Within r2SCAN, LiBi3O4Br2 in Amm2 is found to have a cell volume V (Z = 2) of 383.8 Å³ and a volume per atom of 19.19 Å³.